Calculated properties

Formula & Space group & Case & Theory & Remark & Result \\
\hline
NaV(NH3)O3 & P63 & - & r2SCAN shifted to the HSE06 gap & - & refractive index at 589 nm (across c) 1.89; refractive index at 589 nm (along c) 1.61 \\
ordered SnTe0.25S0.75 & Pm, no. 6 & - & r2SCAN+rVV10 & - & bulk modulus 31 GPa \\
a-SiN1.333 & - & point defect Pt_i & HSE06 & this method missed its lab check in oxides; a learned potential made the glass; only 2 of 6 sites gave a value & standard deviation over sites of the vertical level above valence band (charge +3 to +2) 0.19 eV \\
C5H5CoN5O3 & P-1 & - & r2SCAN+rVV10 & - & bulk modulus 30 GPa \\